[r2SCAN] Nb6Ni16Si7 G phase: unit cell volume = 1394 Å³, number of formula units Z = 4
[PBEsol] YNiAl4Sn2 (R-3m): unit cell volume (hexagonal axes, 24 atoms) = 495.3 Å³
[PET-OMat-S (machine-learned potential)] ScCrC2 (P4/nmm): unit cell volume = 84.16 Å³, number of atoms in the cell = 8
[r²SCAN+rVV10+SOC] YAgPb2S4 (P2/m): unit cell volume (8 atoms) = 188.3 Å³, volume per atom = 23.53 Å³
[HSE06] TiBi (P2_13): unit cell volume = 168.9 Å³, number of formula units Z = 4, volume per atom = 21.12 Å³
[r2SCAN] SrNi2As2 (I4/mmm): unit cell volume (10 atoms) = 182.6 Å³
[MACE-MPA-0 (machine-learned potential)] ScRh2In (Fm-3m): unit cell volume (16 atoms) = 268.4 Å³
[PBEsol] CV2 (Pbcn): unit cell volume = 127.3 Å³, number of formula units Z = 4
[PBEsol] SnHgZnTe3 (Cm): unit cell volume = 399.6 Å³, number of atoms in the cell = 12
[r2SCAN] Y4AlSe2 (I4/mmm): unit cell volume = 364.7 Å³, number of atoms in the cell = 14
[r2SCAN] PdFe4Ni2 (P-1): unit cell volume = 84.85 Å³, number of formula units Z = 1
[r²SCAN+rVV10] TeSe2 (P2_1): unit cell volume (6 atoms) = 186.9 Å³
[r2SCAN] Ti5Sb3S (P6_3/mcm): unit cell volume = 321.1 Å³, number of atoms in the cell = 18, volume per atom = 17.84 Å³
[r2SCAN] KAg4Cl5 (I-4): unit cell volume (20 atoms) = 545.8 Å³
[PBEsol] rock-salt scandium nitride: unit cell volume = 89.47 Å³, number of formula units Z = 4
[MACE-MPA-0 (machine-learned potential)] Sc2Fe2Al (Immm): unit cell volume (10 atoms) = 163.9 Å³